[r2SCAN] cubic antiperovskite OSnSr3: unit-cell volume = 136.3 Å³, number of atoms in the cell = 5, volume per atom = 27.27 Å³
[optPBE-vdW] tetragonal GaScSr [P4/nmm]: unit-cell volume (Z = 2) = 172.5 Å³
[BEEF-vdW] MgZrNi2 [Fm-3m]: unit-cell volume (Z = 4) = 247.6 Å³
[PBE] cubic Co12Mn16Sm [I-43m]: unit-cell volume (Z = 2) = 668.7 Å³, volume per atom = 11.53 Å³
[r2SCAN] tetragonal AuIrSc2 [P4/mmm]: unit-cell volume (Z = 1) = 71.60 Å³, volume per atom = 17.90 Å³
[PBEsol] WMoC [Pca21]: unit-cell volume (Z = 4) = 147.1 Å³
[r2SCAN+U+rVV10] monoclinic AsFeO6Y [P21/c]: unit-cell volume = 823.0 Å³, number of atoms in the cell = 72, volume per atom = 11.43 Å³
[r2SCAN] orthorhombic Cu2GeS4Zn [Fmm2]: unit-cell volume = 592.3 Å³, number of atoms in the cell = 32, volume per atom = 18.51 Å³
[r2SCAN] triclinic AuHf15O48Sr16 [P-1]: unit-cell volume = 1091 Å³, number of formula units Z = 1
[PBEsol] trigonal Ge3In2La2Si [P3m1]: unit-cell volume = 191.0 Å³, number of formula units Z = 1
[r2SCAN+rVV10] delta-AsNaSe2: unit-cell volume (64 atoms) = 1651 Å³, volume per atom = 25.79 Å³
[r2SCAN-L] cubic In2NSc6 [Fm-3m]: unit-cell volume = 726.5 Å³, number of formula units Z = 4
[r2SCAN+SOC] CaLa2AgAl3Ge2 [Amm2]: unit-cell volume (Z = 2) = 409.2 Å³
[HSE06] cubic Li2RbSb [Fm-3m]: unit-cell volume = 403.7 Å³, number of formula units Z = 4
[r2SCAN] orthorhombic Al3BC [Ibca]: unit-cell volume (80 atoms) = 966.4 Å³
[LDA] triclinic AuO8RbSe2 [P-1]: unit-cell volume = 178.6 Å³, number of formula units Z = 1
[r2SCAN+U] Co2Si(P2O7)2 [C2/c]: unit-cell volume (Z = 4) = 1003 Å³, volume per atom = 11.94 Å³
[r2SCAN] trigonal AlO2Pt3 [P-3m1]: unit-cell volume = 218.2 Å³, number of atoms in the cell = 18, volume per atom = 12.12 Å³
[PET-MAD-S 1.6 (machine-learned potential)] Ta3CuPd [Fmm2]: unit-cell volume (20 atoms) = 322.0 Å³
[SevenNet-l3i5+D3(BJ) (machine-learned potential)] orthorhombic O4Zn2Zr [Imma]: unit-cell volume = 339.0 Å³, number of atoms in the cell = 28, volume per atom = 12.11 Å³
[PET-OMat-S (machine-learned potential)] TlAlPAs [Pmm2]: unit-cell volume = 102.9 Å³, number of atoms in the cell = 4, volume per atom = 25.72 Å³
[LDA] AlB3As4 [Pmm2]: unit-cell volume (8 atoms) = 152.8 Å³, volume per atom = 19.10 Å³
[r2SCAN] LaTiSi3 [P63/mmc]: unit-cell volume (10 atoms) = 193.2 Å³, volume per atom = 19.32 Å³
[PET-OMat-S (machine-learned potential)] monoclinic Ag4S2Se3Te [Cm]: unit-cell volume = 426.2 Å³, number of formula units Z = 2
[PBEsol] rhombohedral CGeOPb [R3m]: unit-cell volume (hexagonal axes) = 189.5 Å³, number of formula units Z = 3
[r2SCAN] monoclinic CuLaO2 [C2/m]: unit-cell volume = 144.6 Å³, number of atoms in the cell = 8, volume per atom = 18.08 Å³
[r2SCAN] CuAu-I ordered In0.5Ga0.5As: unit-cell volume (4 atoms) = 102.1 Å³, volume per atom = 25.53 Å³
[r2SCAN] kappa-Ga2O3 [Pna21]: unit-cell volume = 406.0 Å³, number of atoms in the cell = 40, volume per atom = 10.15 Å³
[SevenNet-l3i5 (machine-learned potential)] orthorhombic AlSSe3W [Amm2]: unit-cell volume (Z = 2) = 265.4 Å³
[r2SCAN] hexagonal ordered Hf0.25Zr0.75 [P63/mmc]: unit-cell volume = 185.4 Å³, number of atoms in the cell = 8, volume per atom = 23.18 Å³
[PBEsol] β-HgS [F-43m]: unit-cell volume = 204.2 Å³, number of formula units Z = 4
[HSE06] rhombohedral CaCl3Rb [R3c]: unit-cell volume (hexagonal axes) = 927.1 Å³, number of atoms in the cell = 30